Simulation summary

[PBEsol] hexagonal cobalt monogermanide (CoGe) in P6/mmm: density = 8.18 g/cm³, energy above competing phases = 12 meV/atom, states at Fermi level = 0.37 per eV per atom [experiment: CoGe (Ni3Sn4 type, C2/m): density = 8.24 g/cm³ (pycnometric)]
[r2SCAN] KTi2O2N in P63/mmc: density = 4.44 g/cm³, energy above competing phases = 40 meV/atom, cohesive energy = 5.85 eV/atom, states at Fermi level = 0.28 per eV per atom
[r2SCAN] ZnSe in I4/m: density = 4.438 g/cm³, mean distance to the nearest neighbour = 2.408 Å, lattice constant a = 10.38 Å, lattice constant c = 4.008 Å, mean distance from the Se site to its 4 nearest neighbours = 2.468 Å [experiment: ZnSe (cubic, F-43m): density = 5.3 g/cm³]
[r2SCAN+rVV10] RbInS2 in C2/c: density = 3.73 g/cm³, energy above competing phases = -58 meV/atom, cohesive energy = 3.58 eV/atom